Computed values

At the r2SCAN level, the (010) surface of K2U3O8(IO3)4 in P-1 shows a surface energy γ of 0.31 J m-2.
According to r2SCAN+rVV10, the (01-15) surface of As2SeS2 in R-3m (remark: perhaps lowered by a distortion) has a surface energy γ of 0.23 J m-2.